DFT results

Mo4W5 [P-3m1] (on the lattice of Ta4W5) was studied in HSE06 hybrid DFT, where its lowest optical phonon frequency at Γ (imaginary shown as negative) equals 116.5 cm-1. orthorhombic Lu7YO12 [I212121, orthorhombic] was studied in r2SCAN meta-GGA, where its ratio of bulk modulus to shear modulus equals 2.19, its longitudinal sound velocity equals 5.39 km s⁻¹, its S-wave velocity VS equals 2.87 km s⁻¹, its mean sound speed equals 3.21 km s⁻¹, its Debye temperature (ΘD) equals 396 K and its lower limit of lattice thermal conductivity equals 1.1 W/mK. A neutral Ni vacancy in BiNi2BP2O10 [P21/m] (Ni-rich) was studied in r2SCAN+U, where its change in total magnetization equals 2 μB. Si2Se [Cmcm] was studied in HSE06 hybrid DFT, where its calculated Eg equals 0.50 eV. Ba4Sr2ZrO8 [I4/mmm] was studied in r2SCAN meta-GGA, where its relative permittivity εr (electronic contribution, averaged over directions) equals 3.586, its static refractive index n(0) averaged over directions equals 1.894 and its birefringence (ne − no) equals 0.002. Within r2SCAN+U+rVV10, trigonal Mn3I7Br [P3m1, trigonal] is found to have an ωp of 1.20 eV, an rms Fermi velocity ⟨v_F²⟩^(1/2) of 1.44 ×10⁵ m/s, a product of resistivity and mean free path of 55.9 ×10⁻¹⁶ Ω m², a plasma frequency along the direction where it is lowest of 1.01 eV, a maximum plasma frequency of 1.28 eV and a ρλ product along the best axis of 53.2 ×10⁻¹⁶ Ω m². Within r2SCAN meta-GGA, Co6GeSi [P4/mmm] is found to have a L* (CIELAB colour) of 82, a color coordinate a* of -10, a b* value of 14 and a colour coordinate C* (CIELAB) of 17. monoclinic Sn4Se3S [Pm, monoclinic] was studied in r2SCAN+rVV10 and r2SCAN, where its Fröhlich coupling constant α for electrons equals 0.472, its polaron binding energy for electrons equals 11 meV, its effective mass of the electron polaron equals 0.30 m₀, its Fröhlich α (holes) equals 0.565, its stabilisation energy of the hole polaron equals 14 meV and its polaron mass for holes equals 0.41 m₀. orthorhombic Cs2FeSnBr6 [Immm, orthorhombic] was studied in HSE06 hybrid DFT, where its calculated Eg equals 2.63 eV. cubic ZrRuPtIn [F-43m, cubic] was studied in r2SCAN meta-GGA, where its ⟨V_Bader⟩(Zr) equals 12.7 Å3, its ⟨V_Bader⟩(Ru) equals 19.4 Å3, its ⟨V_Bader⟩(Pt) equals 22.1 Å3 and its ⟨V_Bader⟩(In) equals 15.6 Å3. Within r2SCAN meta-GGA, orthorhombic Ti3Pd2Cu [Cmmm, orthorhombic] is found to have a shear modulus μ of 55.7 GPa, an E-modulus of 149 GPa, a Poisson's ratio σ of 0.34, a mass density of 7.75 g cm⁻³, a bulk modulus of elasticity of 151 GPa and a universal anisotropy index (5G_V/GR + KV/KR − 6) of 1.3. monoclinic Zr2WTiTe8 [C2/m, monoclinic] was studied in rVV10 (remark: without LO-TO splitting), where its highest optical phonon frequency at Γ equals 230 cm-1. monoclinic RhAsP [P21, monoclinic] was studied in r2SCAN meta-GGA, where its Rh 4d orbital occupancy per atom equals 8.1, its mean energy of the filled rhodium 4d states measured from the valence band edge equals -3.40 eV, its As 4s orbital occupancy per atom equals 1.7, its mean energy of the filled arsenic 4s states measured from the valence band edge equals -11.20 eV, its As 4p orbital occupancy per atom equals 3.3 and its mean energy of the filled arsenic 4p states measured from the valence band edge equals -3.71 eV. A neutral zinc vacancy (VZn) (site 4 of 4) in orthorhombic CdZn7O8 [Pmm2, orthorhombic] (32 atoms per supercell, pure elements as reference) was studied in TM (remark: doubtful: it includes the strain energy of another functional's geometry), where its defect formation enthalpy ΔHf equals 5.54 eV. monoclinic TaNb5C6 [C2/m, monoclinic] was studied in r2SCAN meta-GGA, where its cell volume per atom equals 11.2 A^3/atom. Within r2SCAN+rVV10, K2BiNpS4 [P2/m] is found to have a ΔE_hull of 0.0 meV/atom, a cohesive energy per atom of 4.15 eV atom⁻¹, a mass density of 5.02 g cm⁻³ and a formation energy per atom including spin-orbit coupling of -1.380 eV atom⁻¹. monoclinic Y2CuS [P21/m, monoclinic] was studied in TM, where its D(E) averaged from about 0.4 eV below to about 0.4 eV above EF equals 0.580 states/eV per atom. The (010) surface of AgSbSe [Pnma] (4.3 Å film) was studied in r2SCAN meta-GGA, where its mean distance to the closest neighbouring atom equals 2.546 Å, its height difference between the highest and lowest nuclei in the film equals 2.742 Å and its minimum interatomic distance equals 2.529 Å. Within r2SCAN meta-GGA, orthorhombic La2Ag3Al5 [Ibam, orthorhombic] is found to have a main component Vzz of the EFG tensor at La of 5.98 ×10²¹ V/m², a lanthanum electric field gradient (EFG) asymmetry parameter of 0.05, a La quadrupolar coupling constant CQ (absolute value) of 29.8 MHz and a highest NQR transition frequency for La of 6.39 MHz. Within r2SCAN meta-GGA, rhombohedral V2CSn [R-3m, rhombohedral] is found to have a ρλ figure of merit for basal-plane transport of 7.651 10⁻¹⁶ Ω m² and a product of resistivity and electron mean free path along the c direction of 13.37 10⁻¹⁶ Ω m². Within DFT-LDA, mercury at the aluminum position (HgAl) (4-fold site) in monoclinic ScNiAl4 [P21/m, monoclinic] (1/16 substitution) (remark: doubtful: it includes the strain energy of another functional's geometry) is found to have a ΔE_sub of 0.85 eV. Within r2SCAN meta-GGA, rhombohedral Li2DyNpO6 [R-3, rhombohedral] is found to have a cell volume per atom of 12.5 A^3/atom. Within r2SCAN meta-GGA, hexagonal ZrAuCu [P-6m2, hexagonal] is found to have a phonon contribution to the basal-plane electrical resistivity at 300 K of 35.98 μΩ cm, a phonon-limited resistivity along the c axis at 300 K of 25.12 μΩ cm, a λe-ph of 0.601 and an electron MFP at 300 K of 4.400 nm. amorphous 77.7SiO2·16MgO·6.4Y2O3 was studied in r2SCAN+rVV10 (remark: a learned potential made the glass), where its Cahill–Pohl κ_min at 300 K equals 1.1 W/mK, its Cahill-Pohl minimum thermal conductivity at high temperature equals 1.3 W/mK, its vL equals 5.88 km s⁻¹ and its transverse sound speed cT equals 3.43 km s⁻¹.